First-principles data

Within DFT (r2SCAN), PdBe4Zn (P63mc) is found to have a net magnetic moment of 0.00 μB/formula unit. Within HSE12s, rhombohedral InNiSc<sub>2</sub>O<sub>6</sub> (#146) (remark: another spin order may be lower) is found to have a net magnetic moment of 1.0 μB/formula unit. Within r2SCAN+rVV10, trigonal Al<sub>2</sub>Ni<sub>2</sub>Se<sub>5</sub> (#164) is found to have a net magnetic moment of 0.00 μB/formula unit. Within MS2, cubic VKCs<sub>2</sub>Br<sub>6</sub> (#225) is found to have a net magnetic moment of 2.0 μB/formula unit. Mn3FeGe2F12 (C2) was studied in r2SCAN+rVV10 (remark: another spin order may be lower), where its net magnetic moment equals 19.00 μB/formula unit. Within hybrid DFT (HSE06), monoclinic AgNiCo<sub>3</sub>Nb (#9) (remark: another spin order may be lower) is found to have a net magnetic moment of 5.05 μB/formula unit. rhombohedral GeSb<sub>2</sub>S<sub>4</sub> (#166) was studied in r2SCAN+rVV10, where its net magnetic moment equals 0.00 μB/formula unit. orthorhombic ZnGeTe<sub>2</sub> (#62) was studied in r2SCAN+D4, where its net magnetic moment equals 0.00 μB/formula unit.